Simulation summary

VHgSbI₆ [No. 149] by r²SCAN+U+rVV10 => abs(m_spin) on V (SOC) 2.64 μB, total spin magnetic moment with spin-orbit coupling 2.61 μB per formula unit